With PBE, we obtain for HfSiO4 (hafnium(IV) silicate) [Pmc21, #26] a unit cell volume of 206.5 Å³, a number of formula units Z of 2 and a volume per atom of 17.21 Å³.
Calculations on Al6As5Sb [P3m1] with r²SCAN yield a unit cell volume (12 atoms) of 287.0 Å³ and a volume per atom of 23.91 Å³.
Calculations on BaIn6 [R-3m, #166] with r²SCAN yield a unit cell volume (hexagonal axes) of 618.4 Å³ and a number of formula units Z of 3.
Calculations on La2O2Se (lanthanum oxyselenide) [P-3m1, #164] with PBE yield a unit cell volume (5 atoms) of 104.8 Å³.
Calculations on Ba2TiSnO6 [Fm-3m] with optB86b-vdW yield a unit cell volume of 539.1 Å³ and a number of atoms in the cell of 40.
With PET-OMat-S (machine-learned potential), we obtain for LaAg2 [P6/mmm, #191] a unit cell volume (Z = 1) of 74.74 Å³.
With PET-MAD-S 1.6 (machine-learned potential), we obtain for K2CdSnBr6 [R3, #146] a unit cell volume (hexagonal axes, Z = 3) of 1037 Å³.
With r2SCAN+rVV10, we obtain for AuBi [R-3m] a unit cell volume (hexagonal axes) of 306.6 Å³ and a number of formula units Z of 6.
Calculations on CdBe4Te5 [P-4m2, #115] with r2SCAN+rVV10 yield a unit cell volume of 491.8 Å³ and a number of formula units Z of 2.
With PET-OMAD-S (machine-learned potential), we obtain for Zr3TaSi2Ge2 [Fmmm] a unit cell volume of 561.4 Å³ and a number of atoms in the cell of 32.
Calculations on Ga3AlP4 [R3m, #160] with GFN1-xTB (tight binding) yield a unit cell volume (hexagonal axes) of 1066 Å³ and a number of formula units Z of 6.
Calculations on Na3Ni11Co3O28 [P1, #1] with r2SCAN+rVV10 yield a unit cell volume of 459.9 Å³ and a number of atoms in the cell of 45.